Calculated properties

rhombohedral OsNiF₆ (space group No. 148) by PBEsol+SOC => DOS near E_F (about ±0.2 eV) 0.249 states/eV per atom, largest single-site spin moment (m_max) 1.608 Bohr magnetons, highest atom-resolved orbital moment m_L in absolute value 0.327 Bohr magnetons
WRuCu2 (space group I4/mmm) by DFT (LDA) => DOS near E_F (about ±0.2 eV) 0.556 states/eV per atom, mean Fermi velocity ⟨v_F⟩ 5.068 10⁵ m/s
trigonal CsNaCrCl₆ (space group No. 149), in the unit cell of CsNaMoCl₆ by DFT-r2SCAN (remark: doubtful: the run may have ended in a false, metastable or unconverged electronic or spin state) => DOS near E_F (about ±0.2 eV) 0.968 states/eV per atom, spin polarization P close to the Fermi level 84.20 %
hexagonal Ta₂MoS₄Se₂ (space group No. 187) by TASK => DOS near E_F (about ±0.2 eV) 0.548 states/eV per atom